First-principles data

At the LAK level, BaCaFeNbO6 (space group F-43m) (remark: not the ground state) shows a total magnetic moment of 5.0 μB per formula unit.
At the PBEsol level, Mn2W (space group I4/mmm) (remark: doubtful: it relaxed to a cell whose proportions differ from the given one's by over 8%; another spin order may be lower) shows a total magnetic moment of 2.26 μB per formula unit.
According to PBEsol, Nb2Co4Al3 (space group P-3m1) (remark: another spin order may be lower) has a total magnetic moment of 3.02 μB per formula unit.
According to HSE06, SrCoF6 (space group R-3m) (remark: doubtful: the cell isn't fully relaxed; other calculations of this phase find no net moment) has a total magnetic moment of 3.00 μB per formula unit.
According to r2SCAN, paramelaconite (Cu4O3) (remark: other calculations of this phase find no net moment) has a total magnetic moment of 1.96 μB per formula unit.
At the r2SCAN level, Mn3Zn3GeAs2 (space group Amm2) shows a total magnetic moment of 3.51 μB per formula unit.
According to PBEsol, Bi2RuAlO6 (space group R-3) (remark: another spin order may be lower) has a total magnetic moment of 1.00 μB per formula unit.
According to r2SCAN+rVV10, Cs2TlCl3 (space group P-3m1) has a total magnetic moment of 0.00 μB per formula unit.
At the r2SCAN level, BiMgTe2I (space group C2/m) shows a total magnetic moment of 0.00 μB per formula unit.
At the HSE06 level, Fe2SbSe (space group P-6m2) (remark: another spin order may be lower) shows a total magnetic moment of 4.56 μB per formula unit.
According to r2SCAN, Na4Ni3AuF12 (space group P21/c) has a total magnetic moment of 0.00 μB per formula unit.
According to r2SCAN, α-CeAl3 has a total magnetic moment of 0.00 μB per formula unit.
At the r2SCAN+rVV10 level, Li9Ba2Cu19 (space group P-3m1) (remark: the magnetic order is undecided) shows a total magnetic moment of 0.25 μB per formula unit.
At the r2SCAN level, Ba3In2Te4 (space group P-3m1) shows a total magnetic moment of 0.00 μB per formula unit.
According to r2SCAN, Tl2SrCl4 (space group P4/mmm) has a total magnetic moment of 0.00 μB per formula unit.
At the r2SCAN level, B2 CoFe shows a total magnetic moment of 4.82 μB per formula unit.
According to r2SCAN, Pd3Ag8 (space group C2/m) has a total magnetic moment of 0.00 μB per formula unit.
According to r2SCAN+rVV10, WBi (space group P3m1) has a total magnetic moment of 0.00 μB per formula unit.
At the r2SCAN+rVV10 level, Pb4Se3Cl2 (space group P-3m1) shows a total magnetic moment of 0.00 μB per formula unit.
According to r2SCAN+U+rVV10, SrMnInBr5 (space group C2/c) has a total magnetic moment of 0.00 μB per formula unit.
According to HISS, Fe2WCSn (space group P4/mmm) (remark: another spin order may be lower) has a total magnetic moment of 4.16 μB per formula unit.
At the r2SCAN+U level, Sr2ZrVO6 (space group P-1) shows a total magnetic moment of 0.00 μB per formula unit.
At the rMS-RPBEl level, V4CrFe3 (space group P4/mmm) (remark: another spin order may be lower) shows a total magnetic moment of 1.62 μB per formula unit.
According to r2SCAN+rVV10, KLa(O2)2 (space group C2/m) has a total magnetic moment of 0.00 μB per formula unit.
At the HSE06 level, Ag2MnGeS4 (space group I-4) shows a total magnetic moment of 0.00 μB per formula unit.
According to PBEsol, Mn3SnN (space group P-4m2) has a total magnetic moment of 0.00 μB per formula unit.
At the r2SCAN level, Ta3Cr3C2N4 (space group P3m1) (remark: another spin order may be lower) shows a total magnetic moment of 7.23 μB per formula unit.
According to r2SCAN, YFeNiGe2 (space group I-4m2) has a total magnetic moment of 0.00 μB per formula unit.
According to r2SCAN, Hf3Zr2Ni2 (space group C2/m) has a total magnetic moment of 0.00 μB per formula unit.
At the r2SCAN level, CoNiPt2 (space group P4/mmm) shows a total magnetic moment of 3.81 μB per formula unit.
At the r2SCAN level, Co4Pt (space group I4/m) shows a total magnetic moment of 8.10 μB per formula unit.
At the r2SCAN+rVV10 level, Pb3CuO4 (space group Cmcm) shows a total magnetic moment of 0.00 μB per formula unit.